Calculated properties

We ran PBEsol on Se4 Ta1 Tl3 in I-43m, cubic and found that its volume is 30 Å³ per atom.

When melt-quenched amorphous Si0.597N0.403:H (28 at.% H, density 2.331 g/cm³) is calculated with r2SCAN+rVV10 (remark: a learned potential made the glass), the pressure is 2.1 GPa.

When hole carriers in Al1 Ca2 In1 S5 in Cmc21, orthorhombic is calculated with HSE06 + spin-orbit coupling, the Seebeck coefficient at 600 K (doping 1e+18 per cm³) is 726 μV/K, the Seebeck coefficient at 600 K (doping 1e+19 per cm³) is 527 μV/K, the Seebeck coefficient at 600 K (doping 1e+20 per cm³) is 330 μV/K and the Seebeck coefficient at 600 K (doping 1e+21 per cm³) is 142 μV/K.

We ran r2SCAN+rVV10 on melt-quenched amorphous Si30.4Al6.5B3.6O26.8N32.7 (remark: a learned potential made the glass) and found that its harmonic heat capacity (100 K) is 0.200 J/(g K), its harmonic heat capacity (150 K) is 0.356 J/(g K), its harmonic heat capacity (200 K) is 0.498 J/(g K), its harmonic heat capacity (250 K) is 0.620 J/(g K), its harmonic heat capacity (300 K) is 0.724 J/(g K) and its harmonic heat capacity (400 K) is 0.882 J/(g K).

We ran r2SCAN + spin-orbit coupling on Ag1 Cs1 P1 Rb1 in P21/m, monoclinic and found that its r2SCAN gap with the coupling is 1.25 eV.

When H_i in rock-salt RbH is calculated with r2SCAN+rVV10 with HSE06 band edges, the zero phonon line (hole capture at charge -1) is 2.54 eV, the relaxation energy (hole capture at charge -1) is 1.68 eV, the emission peak if radiative (hole capture at charge -1) is 0.85 eV and the emission width at 300 K (hole capture at charge -1) is 0.75 eV.

We ran r2SCAN+rVV10 on Ag1 Cl4 Hg1 Na1 in Imma, orthorhombic and found that its mean Bader basin volume (Na) is 8.8 Å³, its mean Bader basin volume (Ag) is 19.5 Å³, its mean Bader basin volume (Hg) is 21.4 Å³ and its mean Bader basin volume (Cl) is 28.2 Å³.

When Ca2 Rh1 Zn1 in Amm2, orthorhombic is calculated with r2SCAN, the calculated band gap is 0.0 eV.

When Rh3Se8 in R-3 is calculated with r2SCAN, the shear modulus is 54 GPa and the Young's modulus is 135 GPa.

When Mg4 S1 Se3 in Pmn21, orthorhombic is calculated with r2SCAN+rVV10 shifted to the HSE06 gap, the onset of direct absorption at 1 per μm is 3.93 eV, the calculated onset above band gap is 0.06 eV, the onset of direct absorption at 10 per μm is 5.03 eV, the direct absorption at 589 nm is 0.00 per μm and the efficiency of an ideal solar cell 0.5 μm thick by direct absorption is 0.1 %.

We ran r2SCAN on Li4Sn3S8 in R-3m and found that its electron effective mass is 0.46 electron masses.

We ran PET-OMat-S (machine-learned potential) on Rh3 Sc1 Zr2 in Immm, orthorhombic and found that its bulk modulus is 151 GPa.

We ran r2SCAN+rVV10 on C12H10BrNO in P-1, triclinic and found that its electrons per atom (filled shells, N 2p) is 3.5, its band centre from the valence band top (filled shells, N 2p) is -3.28 eV, its electrons per atom (filled shells, Br 4p) is 5.1 and its band centre from the valence band top (filled shells, Br 4p) is -1.54 eV.

When Ba3 O4 Pb1 in C2/m, monoclinic is calculated with r2SCAN, the field gradient Vzz (Pb) is -38.0 ×10²¹ V/m² and the field gradient's asymmetry (Pb) is 0.98.

We ran r2SCAN on Ca2 O6 Pt1 Rh1(101) in C2/m, monoclinic (top layer 2 O, then O) and found that its moment within spheres of topmost atoms (Rh) is 0.21 μB.

We ran r2SCAN+rVV10 on Bi3 Cl4 Gd1 O4 in Pmm2, orthorhombic and found that its formation energy is -2.0 eV per atom.

We ran r2SCAN on Ir5 Nb2 Ru1 in Pbam, orthorhombic and found that its formation energy is -0.6 eV per atom.

We ran r2SCAN on Al2 Se2 Te2 Zn1 in P1, triclinic (remark: signs depend on the cell's orientation) and found that its second-harmonic coefficient (d14) is 25.9 pm/V, its second-harmonic coefficient (d22) is 4.97 pm/V, its second-harmonic coefficient (d23) is 4.79 pm/V, its second-harmonic coefficient (d32) is -4.28 pm/V, its second-harmonic coefficient (d11) is 3.35 pm/V and its second-harmonic coefficient (d31) is 3.02 pm/V.

We ran r2SCAN on Cs1 H6 K1 O10 S1 Te1 in P21/c, monoclinic and found that its elastic constant (C44) is 15.6 GPa, its elastic constant (C55) is 18.2 GPa, its elastic constant (C66) is 15.2 GPa, its elastic constant (C15) is 0.7 GPa, its elastic constant (C25) is -4.8 GPa and its elastic constant (C35) is 1.3 GPa.

When the NbTe2(20-1) (C2/m)/CaZn2As2(0001) (P-3m1) interface is calculated with r2SCAN+rVV10 (remark: this method failed a lab check: work of separation), the work of separation is 0.43 J/m².

When the 193Ir Mössbauer spectrum of CaIrInGa in Cmc21 is calculated with r2SCAN, the isomer shift against Ir metal (Ir) is 0.49 mm/s.

When MnSiO3 in Pmma (on the lattice of CuSiO3) is calculated with PBEsol+SOC (remark: doubtful: the gap is so narrow that the bands may be crossed or inverted), the calculated band gap is 0.1 eV.

We ran r2SCAN on B2 Ta5 Ti1 W5(013) in Amm2, orthorhombic and found that its surface energy is 3.5 J/m².

We ran r2SCAN on Ag1 Al2 Au2 Sc1 in P-3m1, trigonal and found that its formation energy is -0.5 eV per atom.